Formula & Symmetry & Method & Result \\
\hline
delta-Y$_2$S$_3$ & #11 & DFT-r2SCAN & isochoric specific heat at 298 K 0.418 J/(g K) \\
Ag3O & P-31m & DFT-r2SCAN & interband ε2 (3 eV) 10; interband ε2 (5 eV) 4.8 \\